First-principles data

r2SCAN gives Ca3Zn4Si2 in C2/m, No. 12 a free-carrier plasma frequency of 3.81 eV, a root-mean-square Fermi velocity of 6.25 ×10⁵ m/s, a bulk resistivity × electron mean free path of 22.5 ×10⁻¹⁶ Ω m², an ωp,min of 3.08 eV, a largest principal plasma frequency of 4.37 eV and an electrical resistivity times electron mean free path (ρ·λ) for transport along the best axis of 16.5 ×10⁻¹⁶ Ω m².

PBEsol gives VFe3 in Pm-3m (+1% uniaxial strain along [111], other dimensions held) (remark: doubtful) a lowest q = 0 optical phonon frequency ν_opt (minus sign if imaginary) of 213.8 cm-1.

r2SCAN predicts that La12Ni5Ga in Immm, No. 71 has a ρλ along the worst axis of 32.0 ×10⁻¹⁶ Ω m².

r²SCAN+rVV10 gives Sr3CaSe4 in Cmmm, No. 65 (at a temperature of 300 K) a median MFP of heat-carrying phonons of 37 nm, a thermal-conductivity-weighted median phonon group velocity of 2.2 km/s and a median relaxation time τ of the heat carriers of 17 ps.

r2SCAN predicts that terbium(III) formate (Tb(HCO2)3) in R3m, No. 160 has a n(Tb 5d) per atom summed over filled states of 1.2, a DOS-weighted average of E − E_VBM over occupied Tb 5d states of -3.97 eV, a n(H 1s) per atom summed over filled states of 0.8, a DOS-weighted average of E − E_VBM over occupied H 1s states of -5.60 eV, a n(C 2p) per atom summed over filled states of 2.0 and a DOS-weighted average of E − E_VBM over occupied C 2p states of -5.86 eV.

r2SCAN predicts that MoMn3N in Pm-3m, No. 221 has a magnetization M of 0.00 μ_B/atom.

r2SCAN predicts that Hf4TaN4 in I4/m, No. 87 has a hafnium 5d density of states at the Fermi energy per eV per hafnium atom of 0.32, a tantalum 5d density of states at the Fermi energy per eV per tantalum atom of 0.68 and a nitrogen 2p density of states at the Fermi energy per eV per nitrogen atom of 0.088.

r2SCAN gives KNa4CuO2Se in P4/mmm (+3% uniaxial strain along [001]) a lowest q = 0 optical phonon frequency ν_opt (minus sign if imaginary) of 70.63 cm-1, a ⟨ε∞⟩ of 3.334 and a direction-averaged n(0) of 1.826.

PBEsol+DMFT predicts that ScCoZn in Imma has a theoretical VBM–CBM gap of 0.00 eV.

r2SCAN predicts that UHO in F-43m has a lightness (L*) of 58, an a* of -15, a b* of 11 and a chroma (C*ab) of 19.

PET-MAD-S 1.6 (machine-learned potential) predicts that ZrTl3Cd3 in R-3m, No. 166 (periodic 1/1 multilayer) has a ΔHf of 0.00 eV atom⁻¹.

r2SCAN predicts that Sc4TiN4 in I4/m, No. 87 has a Sc-projected ⟨ωph⟩ of 282 cm-1, a Ti-projected ⟨ωph⟩ of 241 cm-1 and a N-projected ⟨ωph⟩ of 471 cm-1.

r²SCAN+U predicts that Cu2ScCrO4 in P-3m1 (at 600 K) has a 50% thermal conductivity accumulation frequency at 100 nm grain size of 133 cm-1 and a 90% thermal conductivity accumulation frequency at 100 nm grain size of 311 cm-1.

PBEsol predicts that SrGaSb in P3m1, No. 156 has a ΔHf of -0.63 eV atom⁻¹.

r2SCAN gives Ba4Zn3In in Pmm2, No. 25 a N(EF) of 0.68 per eV per atom.

r²SCAN+rVV10 predicts that Sc2BiSb in R-3m has a ΔHf of -0.99 eV atom⁻¹.

r2SCAN predicts that CeMgPN in R-3m, No. 166 has an electron effective mass in the ab plane of 24 m_0 and an electron effective mass along the c axis of 7.5 m_0.

r2SCAN gives RhIrCuGe in F-43m a N(EF) of 0.31 per eV per atom.

HSEsol predicts that TaCu5Al4 in P4/mmm has a lowest q = 0 optical phonon frequency ν_opt (minus sign if imaginary) of 71.82 cm-1.

r²SCAN with spin–orbit coupling gives TiVCr in I4mm, No. 107 a magnetocrystalline anisotropy energy of -0.013 meV per magnetic atom.

r2SCAN gives Zr3S in I-4, No. 82 a nearest-neighbour Zr–S distance of 2.67 Å.

r²SCAN+rVV10 gives MgTcCl6 in C2/m, No. 12 an electron band mass of 1.80 m_0.

r2SCAN gives Mn on In's site in amorphous In2O3 (mean over sites) (remark: the same calculation in HSE06 failed its lab check; a learned potential made the glass) an E(1+/0) - E_VBM of 1.32 eV.

r2SCAN gives SrAu2ZnAl in I-4m2, No. 119 a principal EFG component Vzz at the Sr site of 3.79 ×10²¹ V/m², a quadrupole asymmetry parameter for strontium of 0.00, an abs(CQ) for Sr of 28.0 MHz, a frequency of the uppermost Sr NQR line of 4.66 MHz, a principal EFG component Vzz at the Zn site of 1.29 ×10²¹ V/m² and a quadrupole asymmetry parameter for zinc of 0.00.